Simulation summary

Task: estimate the r2SCAN+rVV10 result for monoclinic GaAlTe3 in #12.
Answer: volume per atom 34.6 Å³/atom

Task: estimate the r2SCANh result for tetragonal Be4P2Se in #119.
Answer: E_form -0.51 eV/atom